Simulation summary

r2SCAN predicts that CrB [Cmcm] has a cell volume V (8 atoms) of 65.82 Å³ and a volume per atom of 8.227 Å³.

r2SCAN+rVV10 gives CsBiS2 [C2/c, No. 15] a conventional cell volume of 581.6 Å³, a number of atoms in the cell of 16 and a volume per atom of 36.35 Å³.

HSE06 gives TlPbF3 [Pnma, No. 62] a conventional cell volume (Z = 4) of 423.0 Å³.

GFN1-xTB (tight binding) gives ruthenium [Im-3m, No. 229] a unit-cell volume (2 atoms) of 30.32 Å³.

PET-OMAD-S+D3(BJ) (machine-learned potential) gives CaTe [R-3m] a conventional cell volume (hexagonal axes, 12 atoms) of 457.1 Å³.

LDA predicts that VSiSe [P4/nmm, No. 129] has a unit cell volume (Z = 2) of 93.86 Å³.

PBEsol predicts that Au3Ag4 [Immm, No. 71] has a cell volume (14 atoms) of 234.2 Å³.

CHGNet 0.3.0 (machine-learned potential) predicts that TiVO4 [Pmn21] has a cell volume (Z = 2) of 140.3 Å³.